First-principles data

r2SCAN run on neptunium disilicide in I41/amd finished: unit-cell volume (12 atoms) = 227.8 Å³
PBEsol run on iridium finished: unit-cell volume (4 atoms) = 56.32 Å³
r2SCAN run on GaLiPd3 in Cmcm finished: unit-cell volume (20 atoms) = 275.2 Å³, volume per atom = 13.76 Å³
PBE run on Lu2W3O12 in P-4 finished: unit-cell volume (17 atoms) = 363.5 Å³, volume per atom = 21.38 Å³
r2SCAN run on HfLi2O4Rb2 in C2/m finished: unit-cell volume (Z = 2) = 246.8 Å³
r2SCAN+rVV10 run on AgBaSb in P63/mmc finished: unit-cell volume (6 atoms) = 187.0 Å³, volume per atom = 31.16 Å³
PBEsol run on HfLaNi in P4/nmm finished: unit-cell volume = 132.2 Å³, number of formula units Z = 2
MACE-MPA-0 (machine-learned potential) run on manganese disulfide in Fd-3m finished: unit-cell volume = 901.6 Å³, number of atoms in the cell = 48
BLYP run on Ti3W in Pm-3n finished: unit-cell volume (Z = 2) = 137.5 Å³
PET-MAD-S 1.6 (machine-learned potential) run on InN2Y in P4/mmm finished: unit-cell volume = 54.97 Å³, number of formula units Z = 1
r2SCAN run on orthorhombic NdNiO3 finished: unit-cell volume = 220.6 Å³, number of formula units Z = 4
HSE06 run on AuCuZn in P3m1 finished: unit-cell volume (Z = 1) = 43.87 Å³, volume per atom = 14.62 Å³
r2SCAN+rVV10 run on As2La6Se3Te in C2/m finished: unit-cell volume = 707.5 Å³, number of formula units Z = 2, volume per atom = 29.48 Å³
r2SCAN run on Ag3In3Zn in P63/mmc finished: unit-cell volume = 286.0 Å³, number of formula units Z = 2
LDA run on In2GaPAs2 in Imm2 finished: unit-cell volume = 299.2 Å³, number of atoms in the cell = 12, volume per atom = 24.93 Å³
MACE-MPA-0 (machine-learned potential) run on S3Sc2Y in P-3m1 finished: unit-cell volume = 113.0 Å³, number of formula units Z = 1
HSE06 run on BaTiO3 in P-1 finished: unit-cell volume = 534.3 Å³, number of formula units Z = 6, volume per atom = 17.81 Å³
HISS run on B4NP2Sb in P-4m2 finished: unit-cell volume = 90.34 Å³, number of formula units Z = 1
r2SCAN run on CuLiPt2 in R-3m finished: unit-cell volume (hexagonal axes) = 164.2 Å³, number of formula units Z = 3, volume per atom = 13.68 Å³
PET-OMat-S (machine-learned potential) run on NbPt6Ta2W3 in C2/m finished: unit-cell volume (Z = 2) = 383.7 Å³
PET-MAD-S 1.6 (machine-learned potential) run on Br3Ca3Sb in Pm-3m finished: unit-cell volume = 226.7 Å³, number of atoms in the cell = 7
SevenNet-0 (machine-learned potential) run on TiZn3 in P4/mmm finished: unit-cell volume (Z = 1) = 60.35 Å³
PBEsol run on BaP2V2 in I4/mmm finished: unit-cell volume = 189.6 Å³, number of atoms in the cell = 10, volume per atom = 18.96 Å³
r2SCAN+rVV10 run on Cu2HgS3SnTe in Cm finished: unit-cell volume = 368.3 Å³, number of formula units Z = 2